{"compound": "cubic Sc2GeSe4", "space_group": "Fd-3m", "system": "antisite germanium on the selenium sublattice (Ge_Se)", "method": "r2SCAN+rVV10 with HSE06 band edges", "number of unpaired electrons in the +1 charge state": 1, "number of unpaired electrons in the 0 charge state": 0.00, "number of unpaired electrons in the -1 charge state": 1, "number of unpaired electrons in the -2 charge state": 0.00}
{"compound": "orthorhombic Sr2ScGaS5", "space_group": "Cmc2_1", "system": "magnesium-for-scandium substitution (Mg_Sc)", "method": "r2SCAN with HSE06 band edges", "number of unpaired electrons in the +1 charge state": 0.00, "number of unpaired electrons in the 0 charge state": 1, "number of unpaired electrons in the -1 charge state": 0.00}
{"compound": "C", "space_group": "Fd-3m", "system": "interstitial Mo", "method": "r2SCAN with HSE06 band edges", "number of unpaired electrons in the +2 charge state": 0.00, "number of unpaired electrons in the +1 charge state": 1, "number of unpaired electrons in the 0 charge state": 0.00, "number of unpaired electrons in the -1 charge state": 1, "number of unpaired electrons in the -2 charge state": 0.00}
{"compound": "Ca2Sb2S5", "space_group": "P21/c", "system": "Sb on S's site, site 4e at 0.12 0.19 0.06", "method": "r2SCAN+rVV10 with HSE06 band edges", "number of unpaired electrons in the +2 charge state": 1, "number of unpaired electrons in the +1 charge state": 0.00, "number of unpaired electrons in the 0 charge state": 1, "number of unpaired electrons in the -1 charge state": 0.00}